We ran DFT-r2SCAN on ZnGa<sub>2</sub>S<sub>4</sub> (I-42m) and found that its unit cell volume is 290.4 Å³, its number of formula units Z is 2 and its volume per atom is 20.74 Å³.

When LaLu<sub>3</sub>S<sub>4</sub>TeSe (P1) is calculated with PET-OMAD-S (machine-learned potential), the cell volume (Z = 1) is 281.4 Å³ and the volume per atom is 28.14 Å³.

When Hf<sub>2</sub>TiNi<sub>3</sub>PdAs<sub>4</sub> (Pm) is calculated with DFT-r2SCAN, the conventional cell volume (Z = 1) is 176.6 Å³ and the volume per atom is 16.05 Å³.

When CdSe (P6<sub>3</sub>/mmc) is calculated with DFT (LDA), the unit cell volume is 87.19 Å³, the number of atoms in the cell is 4 and the volume per atom is 21.80 Å³.

We ran DFT-PBEsol on Rh (Fm-3m) and found that its unit cell volume is 53.97 Å³ and its number of atoms in the cell is 4.

We ran DFT-PBEsol on CoPd<sub>3</sub>Ge<sub>2</sub> (P3m1) and found that its cell volume (Z = 2) is 167.8 Å³.

When Co<sub>2</sub>NiAu<sub>6</sub>Ga<sub>6</sub> (R3) is calculated with DFT-PBEsol, the conventional cell volume (hexagonal axes) is 731.1 Å³ and the number of formula units Z is 3.

We ran DFT-r2SCAN on V<sub>4</sub>WMn<sub>5</sub> (P4/mmm) and found that its unit cell volume (Z = 1) is 132.6 Å³.

We ran r²SCAN+rVV10 on TlPaS3 (Pm-3m) and found that its unit cell volume is 141.8 Å³ and its number of formula units Z is 1.

When CdZnSi2SbP3 (P1) is calculated with DFT-r2SCAN, the volume of the conventional unit cell is 176.1 Å³, the number of atoms in the cell is 8 and the volume per atom is 22.01 Å³.

We ran DFT-PBEsol on CaCu5-type LaCu<sub>5</sub> and found that its cell volume (6 atoms) is 90.49 Å³.

We ran r²SCAN+rVV10 on Ba11CdTe4O24 (I41/a) and found that its cell volume V (Z = 4) is 2555 Å³.

We ran PET-OMat-S (machine-learned potential) on wurtzite CdTe (P6<sub>3</sub>mc) and found that its unit cell volume is 145.5 Å³, its number of formula units Z is 2 and its volume per atom is 36.37 Å³.

We ran GFN1-xTB (tight binding) on GeSi<sub>4</sub> (R3m) and found that its unit cell volume (hexagonal axes) is 672.4 Å³ and its number of formula units Z is 6.

When HfNi4Li (F-43m) is calculated with SevenNet-l3i5 (machine-learned potential), the cell volume (24 atoms) is 306.0 Å³.

We ran DFT-HSE06 on Sr<sub>3</sub>GeO<sub>5</sub> (I4cm) and found that its unit cell volume is 535.7 Å³, its number of atoms in the cell is 36 and its volume per atom is 14.88 Å³.